DFT results

Q: What does DFT (r2SCAN) give for tetragonal CrV2Zn (P4/mmm)?
A: The mean V Bader volume is 11.4 Å3, the mean Cr Bader volume is 13.3 Å3 and the mean Zn Bader volume is 15.6 Å3.

Task: estimate the DFT (r2SCAN) result for 6H-perovskite Ba3Ir2LaO9.
Answer: mean Ba Bader volume 23.6 Å3, mean La Bader volume 17.2 Å3, mean Ir Bader volume 11.2 Å3 and mean O Bader volume 13.4 Å3

Q: What does DFT (r2SCAN) give for Ir3Zn2 (R-3m)?
A: The mean Ir Bader volume is 16.1 Å3 and the mean Zn Bader volume is 10.7 Å3.

Q: What does DFT (r2SCAN) give for Mg14FeGa (Amm2)?
A: The mean Mg Bader volume is 13.9 Å3, the mean Fe Bader volume is 49.6 Å3 and the mean Ga Bader volume is 44.0 Å3.

Q: What does DFT (r2SCAN) give for MgHfPt2 (Fm-3m)?
A: The mean Mg Bader volume is 5.3 Å3, the mean Hf Bader volume is 12.5 Å3 and the mean Pt Bader volume is 25.1 Å3.

Task: estimate the r2SCAN+rVV10 result for trigonal Cl2La2Si (P-3m1).
Answer: mean La Bader volume 23.3 Å3, mean Si Bader volume 37.4 Å3 and mean Cl Bader volume 29.9 Å3

Task: estimate the DFT (r2SCAN) result for Sc2CuAu3 (P4mm).
Answer: mean Sc Bader volume 10.3 Å3, mean Cu Bader volume 15.7 Å3 and mean Au Bader volume 22.9 Å3

Task: estimate the DFT (r2SCAN) result for orthorhombic Au2Ge2Sr5 (Cmce).
Answer: mean Sr Bader volume 21.6 Å3, mean Au Bader volume 45.1 Å3 and mean Ge Bader volume 41.0 Å3

Task: estimate the r2SCAN+rVV10 result for Ba2NiPt (R3m).
Answer: mean Ba Bader volume 43.4 Å3, mean Ni Bader volume 18.8 Å3 and mean Pt Bader volume 29.1 Å3

Task: estimate the r2SCAN+U result for tetragonal CrO6Ta2 (P42/mnm).
Answer: mean Cr Bader volume 8.4 Å3, mean Ta Bader volume 9.3 Å3 and mean O Bader volume 12.5 Å3

Q: What does DFT (r2SCAN) give for Ag2RuF6 (P42/mnm)?
A: The mean Ag Bader volume is 20.4 Å3, the mean Ru Bader volume is 10.8 Å3 and the mean F Bader volume is 14.7 Å3.

Q: What does DFT (r2SCAN) give for orthorhombic Pd2RhSc5 (Pbam)?
A: The mean Sc Bader volume is 12.2 Å3, the mean Rh Bader volume is 33.0 Å3 and the mean Pd Bader volume is 30.4 Å3.

Q: What does DFT (r2SCAN) give for monoclinic GeInY2 (P21/m)?
A: The mean Y Bader volume is 18.0 Å3, the mean In Bader volume is 34.0 Å3 and the mean Ge Bader volume is 31.8 Å3.

Q: What does DFT (r2SCAN) give for MgCo4B4 (Cmme)?
A: The mean Mg Bader volume is 5.8 Å3, the mean Co Bader volume is 10.9 Å3 and the mean B Bader volume is 9.1 Å3.

Q: What does DFT (r2SCAN) give for Ti5Rh6Ge (P2/m)?
A: The mean Ti Bader volume is 9.6 Å3, the mean Rh Bader volume is 18.8 Å3 and the mean Ge Bader volume is 13.4 Å3.

Task: estimate the r2SCAN+rVV10 result for orthorhombic Pb2S5Sb2 (Pnma).
Answer: mean Pb Bader volume 24.2 Å3, mean Sb Bader volume 21.9 Å3 and mean S Bader volume 26.8 Å3